Computed values

crystal, symmetry, system, theory, result
alpha-Ti, -, (10-11) facet, r2SCAN, E_ads(H) from r2SCAN -1.29 eV
Zn6Al10B, P-3m1, (0001) facet, r2SCAN, E_ads(H) from r2SCAN 0.23 eV; E_ads(N) from r2SCAN -1.42 eV; r2SCAN-calculated ΔΔE_ads(H − N) 1.65 eV
Ni2MnGa, I4/mmm, (112) surface, r2SCAN, E_ads(H) from r2SCAN -0.80 eV; E_ads(O) from r2SCAN -0.38 eV; r2SCAN-calculated ΔΔE_ads(H − O) -0.42 eV